Compound, Symmetry, Case, Theory, Density of states N(E) averaged over approximately E_F ± 0.2 eV [states/eV per atom], Spin polarization near the Fermi level [%], Maximum site-projected spin moment [μB], Average in-plane stress (σ_xx + σ_yy)/2 (tensile > 0) [GPa]
Mn2Al3Ga3, C222, -2.4% biaxial strain in the (001) plane, GGA-PBEsol, 0.386, 21.90, 1.850, -6.575